Simulation summary

1. tetragonal Ag1 Ga1 Mg2 Te4 [I$\bar{4}$2m, tetragonal], electrons: HSE06+SOC highest power factor over relaxation time (300 K) 5.4 ×10¹⁰ W/(m K² s), highest power factor over relaxation time (600 K) 16 ×10¹⁰ W/(m K² s), highest power factor over relaxation time (900 K) 29 ×10¹⁰ W/(m K² s)